r2SCAN gives rhombohedral YSc2Pd4Al [R-3m, no. 166] a colour CIELAB (L*) of 75, a colour CIELAB (a*) of 3, a colour CIELAB (b*) of 10 and a colour CIELAB (C*) of 11.

r2SCAN predicts that monoclinic Pt2InBi2 [P2_1/m, no. 11] has a colour CIELAB (L*) of 81, a colour CIELAB (a*) of -1, a colour CIELAB (b*) of 6 and a colour CIELAB (C*) of 6.

r2SCAN gives hexagonal InZr4N3 [P6_3/mmc, no. 194] a colour CIELAB (L*) of 84, a colour CIELAB (a*) of -5, a colour CIELAB (b*) of 6 and a colour CIELAB (C*) of 8.

r2SCAN gives tetragonal TaCoGa2 [P4/mmm, no. 123] a colour CIELAB (L*) of 77, a colour CIELAB (a*) of 1, a colour CIELAB (b*) of 4 and a colour CIELAB (C*) of 4.

r2SCAN predicts that tetragonal CaPtAu2 [P4/mmm, no. 123] has a colour CIELAB (L*) of 81, a colour CIELAB (a*) of 6, a colour CIELAB (b*) of 5 and a colour CIELAB (C*) of 8.

r2SCAN predicts that SrMg2AuGe [I4mm] has a colour CIELAB (L*) of 79, a colour CIELAB (a*) of -4, a colour CIELAB (b*) of -3 and a colour CIELAB (C*) of 5.

r2SCAN predicts that tetragonal VRhAl2 [P4/mmm, no. 123] has a colour CIELAB (L*) of 78, a colour CIELAB (a*) of 3, a colour CIELAB (b*) of 2 and a colour CIELAB (C*) of 4.

r2SCAN predicts that hexagonal Y2Co3Al14 [P6_3/mmc, no. 194] has a colour CIELAB (L*) of 80, a colour CIELAB (a*) of 1, a colour CIELAB (b*) of 0.00 and a colour CIELAB (C*) of 1.

r2SCAN gives Ti4SnPN2 [P-6m2] a colour CIELAB (L*) of 78, a colour CIELAB (a*) of 2, a colour CIELAB (b*) of 2 and a colour CIELAB (C*) of 3.

r2SCAN gives Th2ScNi2 [P4/mbm] a colour CIELAB (L*) of 81, a colour CIELAB (a*) of 1, a colour CIELAB (b*) of 4 and a colour CIELAB (C*) of 4.

r2SCAN gives cubic HfCrCo4 [F-43m, no. 216] a colour CIELAB (L*) of 82, a colour CIELAB (a*) of -1, a colour CIELAB (b*) of 3 and a colour CIELAB (C*) of 3.

r2SCAN gives cubic YCu4Ag [F-43m, no. 216] a colour CIELAB (L*) of 82, a colour CIELAB (a*) of -4, a colour CIELAB (b*) of 7 and a colour CIELAB (C*) of 8.

r2SCAN gives tetragonal ThIrSi3 [I4mm, no. 107] a colour CIELAB (L*) of 77, a colour CIELAB (a*) of -1, a colour CIELAB (b*) of 2 and a colour CIELAB (C*) of 2.

r2SCAN predicts that tetragonal IrCu2Zn [I-4m2, no. 119] has a colour CIELAB (L*) of 80, a colour CIELAB (a*) of 3, a colour CIELAB (b*) of 2 and a colour CIELAB (C*) of 3.

r2SCAN gives Ir4PtGa5 [P4/mmm] a colour CIELAB (L*) of 76, a colour CIELAB (a*) of 2, a colour CIELAB (b*) of 8 and a colour CIELAB (C*) of 9.

r2SCAN predicts that monoclinic HfAg5 [C2/m, no. 12] has a colour CIELAB (L*) of 73, a colour CIELAB (a*) of 3, a colour CIELAB (b*) of 1 and a colour CIELAB (C*) of 3.